Calculated properties

Compound	System	Theory	Metastable transition level above valence band (+1/0) [eV]	Metastable transition level below conduction band (+1/0) [eV]
monoclinic ZrO₂	hydrogen at an interstitial site neighboring chlorine incorporated on the oxygen sublattice (Hᵢ–Cl_O)	HSE06	3.01	2.20